Ti-Nb-Au compound TiNb6Au (space group Amm2)
functional: DFT-r2SCAN
volume of the conventional unit cell: 283.0 Å³
number of formula units Z: 2

WSn2TaS8 (tungsten tin tantalum sulfide) (space group P3m1)
functional: PBE+D3(BJ)
volume of the conventional unit cell: 239.0 Å³
number of formula units Z: 1

RbLiCl2 (rubidium lithium chloride) (space group P4/nmm)
functional: r2SCAN+D3(BJ)
volume of the conventional unit cell: 202.3 Å³
number of formula units Z: 2

PuNiP (plutonium nickel phosphide) (space group P6_3/mmc)
functional: DFT-r2SCAN
volume of the conventional unit cell (Z = 2): 104.1 Å³

Mo-Co-Rh compound Mo2Co3Rh3 (space group Pm)
functional: DFT-PBEsol
volume of the conventional unit cell (8 atoms): 100.4 Å³

CaSe (calcium selenide) (space group P6_3/mmc)
functional: DFT-PBEsol
volume of the conventional unit cell: 124.3 Å³
number of atoms in the cell: 4

Sc8C3ON3 (space group R-3m)
functional: DFT-r2SCAN
volume of the conventional unit cell (hexagonal axes, 45 atoms): 572.9 Å³

AuGeSiP3 (space group Cm)
functional: DFT-HSE06
volume of the conventional unit cell: 237.5 Å³
number of atoms in the cell: 12
volume per atom: 19.79 Å³

WMoRh3Al7 (space group P312)
functional: DFT-r2SCAN
volume of the conventional unit cell: 175.3 Å³
number of formula units Z: 1

Ag3Cu (space group P63/mmc)
functional: PET-MAD-S 1.6 (machine-learned potential)
volume of the conventional unit cell: 127.5 Å³
number of formula units Z: 2

ZrTe2 (zirconium ditelluride) (space group R-3m)
functional: HSE06+D3(BJ)
volume of the conventional unit cell (hexagonal axes, Z = 3): 261.6 Å³
volume per atom: 29.07 Å³

Dy-Ni-Ga compound DyNiGa (space group Pnma)
functional: DFT-PBE
volume of the conventional unit cell (Z = 4): 216.2 Å³